Compound; Space group; Method; Result
orthorhombic EuYAuTe₃; #63; r²SCAN+rVV10; local magnetic moment on Eu 6.93 μB
monoclinic CrV₂O₅; #9; r²SCAN+U; local magnetic moment on Cr 2.43 μB